First-principles data

Calculations on Cu3VTe2Se2 (Cmm2) with r2SCAN meta-GGA (remark: signs depend on the cell's orientation) yield an ions' part of the Pockels coefficient (r51) of 0.22 pm/V, an ions' part of the Pockels coefficient (r33) of -0.34 pm/V, an ions' part of the Pockels coefficient (r13) of 0.81 pm/V, an ions' part of the Pockels coefficient (r42) of -0.47 pm/V and an ions' part of the Pockels coefficient (r23) of -0.22 pm/V. Calculations on Hg3Tl2S2 (Cmmm) with r²SCAN+rVV10 yield a field gradient Vzz (S) of 13.2 ×10²¹ V/m², a field gradient's asymmetry (S) of 0.08, a quadrupole coupling size (S) of 22.1 MHz and a highest NQR line (S) of 11.1 MHz. With r²SCAN+rVV10, we obtain for a (10-11)-oriented palmierite-type Ba3Nb2O8 surface a surface energy of 0.76 J/m2. With r2SCAN meta-GGA, we obtain for Ti on W's site in amorphous WO3 (mean over sites, Fermi level at the valence band's top, against ω-Ti and bcc W) (remark: the same calculation in HSE06 failed its lab check; a learned potential made the glass) a formation energy (charge -1) of 1.72 eV, a formation energy (charge -2) of 2.23 eV and a formation energy (charge -3) of 5.00 eV. Calculations on LaHf2F11 (Ibam) (300 K) with r2SCAN meta-GGA yield a lattice thermal conductivity of 1.1 W/(m K), an isotopically pure lattice thermal conductivity of 1.1 W/(m K), a lattice thermal conductivity in 100 nm grains of 1.0 W/(m K), a lattice thermal diffusivity of 0.48 mm²/s, an isochoric heat capacity of 2.27 MJ/(m³ K) and a heat capacity weighted anharmonic linewidth percent of frequency of 7.1. As measured, unstrained Co (P63/mmc) has a band gap of 0 eV (a metal, no gap). Calculations on hcp cobalt (strained +4.5% in shear between [1-100] and [0001]) with rMS-RPBEl yield a theoretical band gap of 0.00 eV. Calculations on Y5Ge2Sb2 (Cmce) with r²SCAN+rVV10 yield a states at Fermi level with spin-orbit coupling of 0.77 per eV per atom. Calculations on a H_i center in Rb2Na3ReO6 (C2/m) (defect formation energy minimized over growth conditions) with r²SCAN with HSE06 band edges (remark: further charges may be stable) yield a formation energy with Fermi level at valence band top (charge +1) of -2.08 eV and a formation energy with Fermi level at valence band top (charge 0) of 0.06 eV. Calculations on Ca2CoZnC (P4/mmm) with r2SCAN meta-GGA yield a quadrupole coupling size (Co) of 99.0 MHz, a highest NQR line (Co) of 21.2 MHz, a field gradient Vzz (Zn) of -3.50 ×10²¹ V/m², a field gradient's asymmetry (Zn) of 0.06, a quadrupole coupling size (Zn) of 10.3 MHz and a highest NQR line (Zn) of 3.10 MHz. With r²SCAN+rVV10, we obtain for Ba4HfS6 (R-3c) an energy above hull of 0.0 meV/atom, a cohesive energy of 5.45 eV/atom, a density of 4.92 g/cm³ and a formation energy with spin-orbit coupling of -2.349 eV/atom. With r²SCAN+rVV10, we obtain for SnTeI6 (C2/m) an electrons per atom (filled shells, I 5p) of 5.2 and a band centre from the Fermi level (filled shells, I 5p) of -2.25 eV. Calculations on Ti8Mo2Mn (C2/m) with r2SCAN meta-GGA yield a resistivity times mean free path along worst axis of 24.7 ×10⁻¹⁶ Ω m². With r²SCAN+rVV10, we obtain for Rb3GePSe7 (P-1) a bulk modulus of 16 GPa. Calculations on ordered HfSe0.75S0.25 (C2) with GGA-PBEsol yield a volume of 18.3 Å³/atom. In experiments on CrCl3 (C2/m), the formation enthalpy is -570.3 kJ/mol (monoclinic, 298 K). With r²SCAN+rVV10, we obtain for monoclinic chromium(III) chloride a formation energy of -1.59 eV/atom. With HSE06 hybrid DFT, we obtain for In on Ga's site next to interstitial Li in wurtzite GaN (P63mc) (remark: shallow levels aren't counted) an only stable charge of 1 e.